NaLi3Be2S4 [Cm] | HSE06 | mean distance from S to its 2 nearest neighbours: 2.119 Å